Calculated properties

When calcium hexafluoroplatinate(IV) (CaPtF6) [R-3] is calculated with optB86b-vdW, the total magnetic moment is 0.00 μB per formula unit.

When RbNa2Al4Ti6N13 [P-3m1] is calculated with r2SCAN+rVV10, the total magnetic moment is 0.00 μB per formula unit.

When MnCu4ZnAl2 [P4/mmm] is calculated with DFT-r2SCAN (remark: another spin order may be lower), the total magnetic moment is 3.68 μB per formula unit.

We ran r2SCAN+rVV10 on thallium calcium bromide (TlCaBr3) [Cmcm] and found that its total magnetic moment is 0.00 μB per formula unit.

When Li3Pd3Be2 [P-62m] is calculated with DFT-r2SCAN, the total magnetic moment is 0.00 μB per formula unit.

When YP3N6 [Fdd2] is calculated with DFT-HSE06, the total magnetic moment is 0.00 μB per formula unit.

We ran DFT-r2SCAN on TlCuMnS2 [Cccm] and found that its total magnetic moment is 0.00 μB per formula unit.

We ran DFT-r2SCAN on YAlSi [Cmcm] and found that its total magnetic moment is 0.00 μB per formula unit.